Calculated properties

r2SCAN predicts that La3RuSi3 in #12 has a net magnetic moment of 0.00 μB/formula unit.
r2SCAN gives Ca3Ni8In in R3m a net magnetic moment of 1.23 μB/formula unit.
r2SCAN predicts that Li3CoNi4O8 in C2/m has a net magnetic moment of 6.00 μB/formula unit.
r2SCAN predicts that tetragonal dimolybdenum boride in #140 has a net magnetic moment of 0.00 μB/formula unit.
r2SCAN+rVV10 gives RbMn2CuSb2 in I4/mmm a net magnetic moment of 0.00 μB/formula unit.
LDA gives MnSi2 in Fm-3m (remark: another spin order may be lower) a net magnetic moment of 0.99 μB/formula unit.
r2SCAN predicts that Ra2NpPuO6 in Fm-3m has a net magnetic moment of 0.00 μB/formula unit.
HSE06 predicts that Ag2PuCl6 in C2/m (remark: another spin order may be lower) has a net magnetic moment of 4.00 μB/formula unit.